r2SCAN+U run on PtCr2O6 (Pnnm) finished: Cr-site Vzz = 4.28 ×10²¹ V/m², EFG asymmetry parameter η at the Cr site = 0.94, magnitude of the Cr quadrupole coupling constant = 15.5 MHz, frequency of the uppermost Cr NQR line = 8.82 MHz